First-principles data

## AgAuSb2Sr2 in P-6m2
r²SCAN+rVV10 results
reflectivity (450 nm): 51 %
reflectivity (550 nm): 54 %
reflectivity (633 nm): 48 %
reflectivity (650 nm): 46 %

## PdSn2Y in P4/nmm
r2SCAN meta-GGA results
reflectivity (450 nm): 54 %
reflectivity (550 nm): 55 %
reflectivity (633 nm): 53 %
reflectivity (650 nm): 53 %

## Au4In3Y2 in P-3m1
r2SCAN meta-GGA results
reflectivity (450 nm): 62 %
reflectivity (550 nm): 72 %
reflectivity (633 nm): 75 %
reflectivity (650 nm): 75 %

## Mo2Si in I4/mcm
r2SCAN meta-GGA results
reflectivity (450 nm): 50 %
reflectivity (550 nm): 59 %
reflectivity (633 nm): 58 %
reflectivity (650 nm): 57 %